crystal & space group & method & result \\
\hline
SnHfSiO$_6$ & P2 & DFT-PBEsol & cell volume (9 atoms) 179.0 Å³ \\
B5N2As3 & Imm2 & GFN1-xTB (tight binding) & cell volume (Z = 2) 200.8 Å³ \\
ScInSe$_2$ & R$\bar{3}$m & DFT-r2SCAN & cell volume (hexagonal axes) 306.0 Å³; number of atoms in the cell 12 \\
VRu$_3$B & Pm$\bar{3}$m & DFT (LDA) & cell volume 61.52 Å³; number of formula units Z 1 \\
IrGeP & Pmn21 & r²SCAN0 & cell volume (Z = 2) 93.54 Å³; volume per atom 15.59 Å³ \\
Cu$_6$Mn$_9$O$_{20}$ & C2/m & r²SCAN+U & cell volume (140 atoms) 1456 Å³; volume per atom 10.40 Å³ \\
MnPtO3 & R-3 & PBE+U & cell volume (hexagonal axes) 355.8 Å³; number of formula units Z 6 \\
MoGe$_4$P$_4$ & P$\bar{1}$ & r²SCAN+rVV10 & cell volume 341.1 Å³; number of formula units Z 2; volume per atom 18.95 Å³ \\
InGaO & Pmma & DFT-r2SCAN & cell volume 110.5 Å³; number of formula units Z 2 \\
GaAlBAs3 & P3m1 & PET-MAD-S 1.6 (machine-learned potential) & cell volume (12 atoms) 237.0 Å³ \\
CaMnSiCO6 & R3 & r²SCAN+rVV10 & cell volume (hexagonal axes, Z = 3) 355.3 Å³ \\
InB$_2$P$_2$Sb & P3m1 & DFT-PBEsol & cell volume (Z = 1) 107.3 Å³ \\